Computed values

In5Te (space group Cm)
functional: r²SCAN
mean Bader basin volume (In): 27.9 Å³
mean Bader basin volume (Te): 35.6 Å³

Pd$_{3}$Se$_{2}$ (space group R32, no. 155)
functional: r²SCAN
mean Bader basin volume (Pd): 17.7 Å³
mean Bader basin volume (Se): 20.7 Å³

Mg$_{3}$Cu$_{4}$Al$_{7}$ (space group C2/m, no. 12)
functional: r²SCAN
mean Bader basin volume (Mg): 6.5 Å³
mean Bader basin volume (Cu): 27.8 Å³
mean Bader basin volume (Al): 13.5 Å³

Bi$_{8}$Ti$_{4}$O$_{21}$ (space group C2, no. 5)
functional: r²SCAN
mean Bader basin volume (Bi): 17.3 Å³
mean Bader basin volume (Ti): 7.1 Å³
mean Bader basin volume (O): 13.0 Å³